| formula | symmetry | theory | result |
|---|---|---|---|
| KNbS₃ | #160 | PET-MAD-S 1.6 (machine-learned potential) | unit cell volume (hexagonal axes, 15 atoms) 356.9 Å³ |
| VMoB₄ | #187 | DFT-PBE | unit cell volume (Z = 2) 105.5 Å³ |
| Zn5Te4S | I-4m2 | DFT-PBEsol | unit cell volume (20 atoms) 519.8 Å³ |
| ordered Ta₀.₆Nb₀.₄Si | #71 | optB88-vdW | unit cell volume (20 atoms) 343.8 Å³ |
| La2Cu3Zn2 | C2/m | DFT (r2SCAN) | unit cell volume 290.2 Å³; number of atoms in the cell 14 |
| GaIn₃P₂Sb₂ | #6 | r2SCAN+rVV10 | unit cell volume 225.8 Å³; number of formula units Z 1 |
| Sc₃Ga₂Al₂N₇ | #160 | hybrid DFT (HSE06) | unit cell volume (hexagonal axes, 42 atoms) 413.9 Å³; volume per atom 9.854 Å³ |
| Ag2SiS3 | P21/c | CHGNet 0.3.0 (machine-learned potential) | unit cell volume 538.5 Å³; number of formula units Z 4 |
| CaTiIrGa | #216 | DFT-PBEsol | unit cell volume (16 atoms) 259.7 Å³ |
| K3Sc4Te8 | R-3m | r2SCAN+rVV10 | unit cell volume (hexagonal axes) 1432 Å³; number of formula units Z 3; volume per atom 31.82 Å³ |
| Mg₂Zn₅CdO₈ | #6 | MACE-MPA-0+D3(BJ) (machine-learned potential) | unit cell volume (16 atoms) 201.1 Å³ |
| BaAgCuZn | #160 | DFT-PBEsol | unit cell volume (hexagonal axes) 282.0 Å³; number of atoms in the cell 12 |
| 3C-SiC | F-43m | DFT-PBE | unit cell volume (8 atoms) 85.20 Å³ |
| GaAl₅As₆ | #115 | DFT (r2SCAN) | unit cell volume 274.2 Å³; number of formula units Z 1; volume per atom 22.85 Å³ |
| RbGaS2 | C2/c | r2SCAN+rVV10 | unit cell volume 444.3 Å³; number of atoms in the cell 16 |
| NaLi₃N₄ | #47 | DFT (r2SCAN) | unit cell volume 86.32 Å³; number of formula units Z 1 |
| Ca₄N₂Cl | #166 | r2SCAN+rVV10 | unit cell volume (hexagonal axes, 21 atoms) 439.3 Å³ |
| Al₆N₅P | #157 | DFT (r2SCAN) | unit cell volume 140.3 Å³; number of formula units Z 1; volume per atom 11.69 Å³ |
| Sc2GaN3 | Immm | DFT-PBE | unit cell volume (12 atoms) 132.3 Å³ |
| Ca₅Pb₄Al | #123 | DFT-PBEsol | unit cell volume 280.3 Å³; number of formula units Z 1; volume per atom 28.03 Å³ |
| CdAg₆Al | #187 | DFT (r2SCAN) | unit cell volume 138.2 Å³; number of formula units Z 1 |
| Pb2Se3S | R-3m | PET-OMat-S (machine-learned potential) | unit cell volume (hexagonal axes, 36 atoms) 1051 Å³; volume per atom 29.20 Å³ |
| gallium vanadate | #119 | DFT-PBE | unit cell volume (Z = 2) 135.8 Å³; volume per atom 11.32 Å³ |
| AlIn₂AuO₆ | #2 | DFT (r2SCAN) | unit cell volume (Z = 1) 112.6 Å³ |
| Co2Pt3 | R-3m | DFT-PBEsol | unit cell volume (hexagonal axes) 201.9 Å³; number of formula units Z 3 |
| Ba₂SmZrO₆ | #12 | hybrid DFT (HSE06) | unit cell volume (Z = 2) 309.8 Å³ |
| Ta₃Ru₄Cu | #47 | DFT (r2SCAN) | unit cell volume (8 atoms) 120.1 Å³; volume per atom 15.01 Å³ |
| Ag₂TiNbS₄ | #143 | r2SCAN+rVV10 | unit cell volume 1337 Å³; number of atoms in the cell 72 |
| HfW2C2 | C2/m | PET-OMat-S (machine-learned potential) | unit cell volume (10 atoms) 125.3 Å³; volume per atom 12.53 Å³ |
| Ta₂NbAlB₈ | #191 | DFT (r2SCAN) | unit cell volume (Z = 1) 108.4 Å³ |
| tetragonal Heusler Rh₂FeSn | - | DFT-PBEsol | unit cell volume (8 atoms) 116.9 Å³ |
| Ba12AlZn2 | I4/m | DFT-PBEsol | unit cell volume 1400 Å³; number of formula units Z 2; volume per atom 46.66 Å³ |